DFT results

CeCdCl<sub>6</sub> (space group C2/m, no. 12) / r2SCAN+rVV10 shifted to the HSE06 gap / refractive index n (λ → ∞) 1.94 / ε<sub>∞</sub> 3.75 / index of refraction at 589 nm 2.04 / birefringence Δn at long wavelengths 0.086 / Δn at 589 nm 0.117 / Abbe number 9.1
Mg<sub>4</sub>N<sub>2</sub>S (space group Cmcm, no. 63) / r2SCAN shifted to the HSE06 gap / refractive index n (λ → ∞) 2.30 / ε<sub>∞</sub> 5.29 / index of refraction at 589 nm 2.44 / birefringence Δn at long wavelengths 0.064 / Δn at 589 nm 0.057 / direct absorption edge (α = 1 μm⁻¹) 2.65 eV